Calculated properties

* La3ZnN (P4/mmm): WC density of states within about 0.2 eV of the Fermi level 0.864 states/eV per atom
* Sr4Zn3HgAs4 (P1): SOGGA11 volume 27.8 Å³/atom
* Nb$_2$Ba$_3$S$_7$ (I4/mmm, No. 139): r²SCAN+rVV10 plasma frequency 2.99 eV, rms Fermi velocity 6.15 ×10⁵ m/s, resistivity times mean free path 34.4 ×10⁻¹⁶ Ω m², lowest plasma frequency 0.41 eV, highest plasma frequency 3.65 eV, resistivity times mean free path along best axis 23.1 ×10⁻¹⁶ Ω m²
* Sn$_2$Zn$_2$CaBa (P$\bar{3}$m1, No. 164): HSE lowest optical phonon at the zone centre (negative if imaginary) 41.66 cm⁻¹
* Al$_6$Ir (Cmcm, No. 63): r²SCAN density 5.39 g/cm³
* diamond-cubic Ge (Fd-3m), interstitial Cu, in the growth that favours it most: r²SCAN with HSE06 band edges formation energy with Fermi level at valence band top (charge +1) 1.63 eV, formation energy with Fermi level at valence band top (charge 0) 2.39 eV
* Cd$_5$TaSc$_4$ (P4/mmm, No. 123): TM (remark: doubtful: the cell isn't fully relaxed) volume 20.7 Å³/atom
* Ir$_2$FeHf$_3$ (Cmmm, No. 65): r²SCAN states at Fermi level with spin-orbit coupling 0.57 per eV per atom, cohesive energy with spin-orbit coupling 6.66 eV/atom
* InMgY (P$\bar{6}$2m, No. 189), paired In-on-Mg and Mg-on-In antisites, charge: 0: r²SCAN energy to exchange two nearby atoms 0.83 eV
* Al$_4$N$_2$PAs (I$\bar{4}$, No. 82): HSE computed band gap 1.96 eV
* CaLi$_4$Sb$_2$ (R$\bar{3}$m, No. 166): PET-OMAD-S (machine-learned potential) (remark: without LO-TO splitting) highest zone-center phonon 401 cm-1
* ordered Sn$_{0.5}$Si$_{0.5}$O$_2$ (C222$_1$, No. 20): HSE formation energy -2.12 eV/atom
* Mg2ZnO3 (Immm): r²SCAN density 4.75 g/cm³, energy above competing phases 30 meV/atom, cohesive energy 4.73 eV/atom
* La4Bi2O9 (P1), Cl on O's site, site 1a at 0.17 0.6 0.58, in the growth that favours it most: r²SCAN with HSE06 band edges formation energy with Fermi level at valence band top (charge +1) -1.77 eV, formation energy with Fermi level at valence band top (charge 0) 0.87 eV, formation energy with Fermi level at valence band top (charge -1) 2.85 eV
* LaScMgZn (P4mm): r²SCAN log moment slope with log volume 4.33, hydrostatic bulk modulus 48.0 GPa
* C$_{22}$H$_{16}$N$_2$O (P1, No. 1): r²SCAN r2SCAN gap without the coupling 2.72 eV
* SrZnOS (strontium zinc oxysulfide) (P6$_3$mc, No. 186): r²SCAN field gradient Vzz (Sr) 9.20 ×10²¹ V/m², field gradient's asymmetry (Sr) 0.00, quadrupole coupling size (Sr) 67.9 MHz, highest NQR line (Sr) 11.3 MHz, field gradient Vzz (Zn) -6.79 ×10²¹ V/m², field gradient's asymmetry (Zn) 0.00
* Y$_2$CaF$_8$ (C2/m, No. 12): r²SCAN mean Bader charge (Ca) 1.75 e, mean Bader charge (Y) 2.40 e, mean Bader charge (F) -0.82 e
* SrZnSbF (P4/nmm), holes: HSE06 + spin-orbit coupling Seebeck coefficient at 600 K (doping 1e+18 per cm³) 51 μV/K, Seebeck coefficient at 600 K (doping 1e+19 per cm³) 340 μV/K, Seebeck coefficient at 600 K (doping 1e+20 per cm³) 191 μV/K, Seebeck coefficient at 600 K (doping 1e+21 per cm³) 75 μV/K
* Fe2IrGa (P4/mmm): r²SCAN interband ε2 (3 eV) 13, interband ε2 (5 eV) 8.7
* Ca2MgRh4Ge3 (P-4m2): r²SCAN states at the Fermi level per eV per atom of its element (Ca 3d) 0.25, states at the Fermi level per eV per atom of its element (Rh 4d) 0.36, states at the Fermi level per eV per atom of its element (Ge 4s) 0.052, states at the Fermi level per eV per atom of its element (Ge 4p) 0.35
* PdK$_2$S$_2$ (Immm, No. 71): GGA-PBEsol magnetic moment 0.00 μB/atom
* BiBa$_2$O$_4$ (C2, No. 5): r²SCAN largest shear thickness coupling k2 0.1 %, largest clamped film e31f 0.14 C/m², largest harvesting figure 0.1 GPa
* Al$_4$AuNi$_5$ (P4/mmm, No. 123): r²SCAN width of hyperbolic range 0.00 eV, mean interband ε2 from 800 to 2500 nm 22